Computed values

At the r2SCAN+rVV10 level, the hexagonal BN(0001)/rhombohedral Te4O9(0001) interface shows a work of separation of 0.33 J/m², a shortest distance across of 3.04 Å and an interface dipole of -0.16 eV.

At the r2SCAN+rVV10 level, the cubic NaH(100)/cubic InAs(110) interface shows a work of separation of 0.44 J/m², a shortest distance across of 1.84 Å and an interface dipole of -1.96 eV.

At the r2SCAN+rVV10 level, the cubic Fe(110)/cubic MgAl2O4(110) interface (remark: this method failed a lab check: work of separation) shows a work of separation of 1.61 J/m².

At the r2SCAN+rVV10 level, Cmce BaB2Se6(001) on Pnma GeSe(001) shows a work of separation of 0.241 J/m², a shortest distance across of 2.73 Å and an interface dipole of 0.0982 eV.

According to r2SCAN+rVV10, the hexagonal YSi2(10-10)/tetragonal AlGaAs2(112) [zincblende (110)] interface, fit 4 (remark: this method failed a lab check: work of separation) has a work of separation of 0.902 J/m².

At the r2SCAN+rVV10 level, Fm-3m ScB12(100) on Im-3m Li(100) shows a work of separation of 3.18 J/m², a shortest distance across of 1.96 Å and a contact potential of 2.01 eV.

At the r2SCAN+rVV10 level, bilayer SiSb2Te4 (remark: this method failed a lab check: work of separation) shows a work of separation of 0.343 J/m².

At the r2SCAN+rVV10 level, the cubic Al(100)/cubic TiC(100) interface, fit 2 shows a work of separation of 1.94 J/m², a shortest distance across of 2.03 Å and a contact potential of -0.204 eV.

At the r2SCAN+rVV10 level, the rhombohedral RbDyO2(10-14)/cubic Dy2O3(110) interface shows a work of separation of 1.36 J/m², a shortest distance across of 2.25 Å and an interface dipole of -0.955 eV.

According to r2SCAN+rVV10, the rhombohedral Ni3S2(10-11)/cubic LaPd3(100) interface, fit 4 has a work of separation of 2.21 J/m², a shortest distance across of 2.29 Å and a contact potential of -0.123 eV.

At the r2SCAN+rVV10 level, Ta(110) on Mo-ended MoB2(0001) (rhombohedral MoB2 structure) (remark: this method failed its lab check) shows a work of separation of 5.39 J/m², a work of adhesion (at most twice the metal's surface energy) of 5.39 J/m² and a contact angle of 28 degrees.

According to r2SCAN+rVV10, the tetragonal CuGaS2(110)/orthorhombic Y3TaO7(100) interface has a work of separation of 0.885 J/m², a shortest distance across of 1.85 Å and an interface dipole of 1.85 eV.

According to r2SCAN+rVV10, the tetragonal MgAs4(100)/cubic ZnSe(110) interface has a work of separation of 0.583 J/m², a shortest distance across of 2.40 Å and an interface dipole of -0.166 eV.

At the r2SCAN+rVV10 level, the cubic Nb(111)/tetragonal BaMoO4(001) interface (remark: this method failed a lab check: work of separation) shows a work of separation of 1.77 J/m².

According to r2SCAN+rVV10, Im-3m Mo(111) on P-3m1 BaMg2As2(0001) (remark: this method failed a lab check: work of separation) has a work of separation of 2.61 J/m².

According to r2SCAN+rVV10, the cubic Nb3Al2C(100)/rhombohedral AlF3(01-12) interface (remark: this method failed a lab check: work of separation) has a work of separation of 1.09 J/m².

According to r2SCAN+rVV10, I-42d AgAlTe2(101) on Pnma Ca3SiO(100) has a work of separation of 1.24 J/m², a shortest distance across of 2.47 Å and an interface dipole of 2.45 eV.

At the r2SCAN+rVV10 level, the orthorhombic Hf3AlN(001)/tetragonal InGaP2(112) [zincblende (110)] interface (remark: this method failed a lab check: work of separation) shows a work of separation of 2.20 J/m².

At the r2SCAN+rVV10 level, the hexagonal MoP(10-11)/orthorhombic Ag2GeO3(011) interface (remark: this method failed a lab check: work of separation) shows a work of separation of 2.25 J/m².

According to r2SCAN+rVV10, the cubic LaRh2(111)/cubic TbHg(111) interface has a work of separation of 3.40 J/m², a shortest distance across of 2.78 Å and a contact potential of 0.29 eV.

At the r2SCAN+rVV10 level, the cubic MgTe2(110)/cubic SrTiO3(110) interface shows a work of separation of 0.948 J/m², a shortest distance across of 1.96 Å and an interface dipole of 1.04 eV.

At the r2SCAN+rVV10 level, the cubic Na(110)/tetragonal ZrH2(101) interface, fit 2 shows a work of separation of 0.859 J/m², a shortest distance across of 2.31 Å and a contact potential of -0.896 eV.

At the r2SCAN+rVV10 level, the hexagonal MgB2(10-11)/cubic NiO(100) interface, fit 2 (remark: this method failed a lab check: work of separation) shows a work of separation of 2.18 J/m².

At the r2SCAN+rVV10 level, the monoclinic NbAs2(001)/hexagonal C(0001) interface shows a work of separation of 0.88 J/m², a shortest distance across of 2.35 Å and a contact potential of -0.24 eV.

At the r2SCAN+rVV10 level, Fm-3m NdN(100) on Fm-3m PbSe(110) shows a work of separation of 0.73 J/m², a shortest distance across of 2.39 Å and an interface dipole of -1.13 eV.

According to r2SCAN+rVV10, the cubic HfPdSn(100)/rhombohedral Ca2AsI(10-14) interface has a work of separation of 1.65 J/m², a shortest distance across of 2.70 Å and an interface dipole of 1.49 eV.

At the r2SCAN+rVV10 level, the rhombohedral Al4C3(0001)/hexagonal Al5C3N(0001) interface shows a work of separation of 2.79 J/m², a shortest distance across of 2.16 Å and an interface dipole of -0.0328 eV.

According to r2SCAN+rVV10, the cubic Al(111)/orthorhombic KAuO2(011) interface, fit 2 (remark: this method failed a lab check: work of separation) has a work of separation of 3.70 J/m².

At the r2SCAN+rVV10 level, Fm-3m MgS(100) on F-43m CdS(100) shows a work of separation of 0.441 J/m², a shortest distance across of 2.65 Å and an interface dipole of -0.623 eV.

According to r2SCAN+rVV10, the rhombohedral ZrCl2(0001)/cubic InP(110) interface has a work of separation of 0.209 J/m², a shortest distance across of 3.54 Å and an interface dipole of -0.188 eV.

At the r2SCAN+rVV10 level, the orthorhombic CrB(010)/cubic TiCoSb(100) interface (remark: this method failed a lab check: work of separation) shows a work of separation of 3.57 J/m².

According to r2SCAN+rVV10, the tetragonal MnIr(112)/cubic Au(111) interface has a work of separation of 3.12 J/m², a shortest distance across of 2.65 Å and a contact potential of -0.85 eV.